DFT results

- Ta2NbO6 (space group P4_2/mnm): r²SCAN unit cell volume 212.6 Å³, number of formula units Z 2
- C2H10N2O6P2Zn2 (space group P2_1/c): r²SCAN+rVV10 unit cell volume 474.7 Å³, number of formula units Z 2
- C28H28Cl6Fe2N4O2S2 (space group P-1): r²SCAN+rVV10 unit cell volume (72 atoms) 789.8 Å³, volume per atom 10.97 Å³
- Ta2O5 (space group Pmmn): SevenNet-l3i5 (machine-learned potential) unit cell volume (14 atoms) 198.3 Å³